DFT results

We ran optPBE-vdW on Pt₈NiAg [P2/m, #10] and found that its formation energy from the elements is 0.01 eV/atom. We ran HSE on AgCu₂Al [P6̄m2, #187] (remark: doubtful: it includes the strain energy of another functional's geometry) and found that its formation energy from the elements is -0.05 eV/atom. We ran PBEsol+D3 on K4AuHCl2 [P2/m] and found that its formation energy from the elements is -1.05 eV/atom. We ran HSE on Ba₃ThSe₇ [Imm2, #44] and found that its formation energy from the elements is -1.85 eV/atom. When Ta2NbMoP4 [Pmm2] is calculated with HSE (remark: doubtful: it includes the strain energy of another functional's geometry), the formation energy from the elements is -1.02 eV/atom. We ran GGA-PBEsol on La₂Rh [R3̄m, #166] (remark: doubtful: it relaxed to a cell whose proportions differ from the given one's by over 8%) and found that its formation energy from the elements is -0.48 eV/atom. We ran PBE0 on FeSb2O4 [P42/mbc] and found that its formation energy from the elements is -1.40 eV/atom. We ran r²SCAN on Ti₅Al₁₁ [P4mm, #99] and found that its formation energy from the elements is -0.45 eV/atom. When Li₃MgAu₂ [C2/m, #12] is calculated with r²SCAN, the formation energy from the elements is -0.46 eV/atom. We ran GGA-PBEsol on HfRh₂Ni [P4/mmm, #123] and found that its formation energy from the elements is -0.66 eV/atom. When NiCuP [P-62m] is calculated with r²SCAN, the formation energy from the elements is -0.24 eV/atom. When Pd₉MgZn₂ [P3̄m1, #164] is calculated with r2SCAN-L, the formation energy from the elements is -0.35 eV/atom. When Ti₂FeCu [Fm3̄m, #225] is calculated with r²SCAN, the formation energy from the elements is -0.13 eV/atom. We ran GGA-PBEsol on LuY₂N₃ [Imm2, #44] and found that its formation energy from the elements is -1.56 eV/atom. When YMg2Pd3 [P4/mmm] is calculated with r²SCAN, the formation energy from the elements is -0.74 eV/atom. When Ca₃GaAl [Cmcm, #63] is calculated with r²SCAN, the formation energy from the elements is -0.28 eV/atom. We ran r2SCAN+U+rVV10 on Cu₄Mo₅O₁₇ [P1̄, #2] and found that its formation energy from the elements is -1.59 eV/atom. We ran r2SCAN-L on Pb₂GeSi₅ [P3m1, #156] and found that its formation energy from the elements is 0.34 eV/atom. We ran r2SCAN+rVV10 on BaAg₆Bi₂ [P4/mmm, #123] and found that its formation energy from the elements is -0.21 eV/atom. We ran HSE on K₂ZrRuO₆ [Amm2, #38] (remark: doubtful: it includes the strain energy of another functional's geometry) and found that its formation energy from the elements is -1.80 eV/atom. We ran GGA-PBEsol on Sr₂RuCdO₆ [C2/m, #12] and found that its formation energy from the elements is -1.83 eV/atom. We ran AM05 on Ga5N2Sb3 [Cm] (remark: doubtful: it includes the strain energy of another functional's geometry) and found that its formation energy from the elements is 0.00 eV/atom. We ran rVV10 on FePb₂ [P4₂/mnm, #136] (remark: not the ground state; doubtful: it includes the strain energy of another functional's geometry) and found that its formation energy from the elements is 0.46 eV/atom. We ran r²SCAN on SnC7 [P-43m] and found that its formation energy from the elements is 1.35 eV/atom. When Pd₅Cu₆Zn [Immm, #71] is calculated with r²SCAN, the formation energy from the elements is -0.17 eV/atom. When CaSc2O4 [Cmcm] is calculated with r²SCAN, the formation energy from the elements is -3.69 eV/atom. Measurements on CdSnAs2 (I-42d) find a formation enthalpy of -60.7 kJ/mol, or -0.157 eV/atom. We ran HSE06+D3 on chalcopyrite cadmium tin arsenide and found that its formation energy from the elements is -0.13 eV/atom. We ran r²SCAN on AgInHfS₃ [Cmcm, #63] and found that its formation energy from the elements is -1.07 eV/atom. We ran r²SCAN on YMg₃Zn₈ [P3m1, #156] and found that its formation energy from the elements is -0.23 eV/atom. When V₂WRh₉ [R3̄m, #166] is calculated with r²SCAN, the formation energy from the elements is -0.38 eV/atom. When Sr₂ZnInSn₂ [P6₃/mmc, #194] is calculated with r²SCAN, the formation energy from the elements is -0.50 eV/atom. We ran RPA on L12-ordered CrPt₃ (using the r²SCAN-relaxed structure) and found that its formation energy from the elements is -0.33 eV/atom.